With r2SCAN meta-GGA, we obtain for the 151Eu Mössbauer effect in Eu2OsH6 in Fm-3m an isomer shift against EuF3 (Eu) of -11.2 mm/s and a quadrupole coupling (Eu) of 0.00 mm/s.